{"formula": "tetragonal CrCo3", "sg": "I4/mmm, no. 139", "xc": "r2SCAN meta-GGA", "conventional cell volume [Å³]": 178.2, "number of atoms in the cell": 16, "volume per atom [Å³]": 11.14}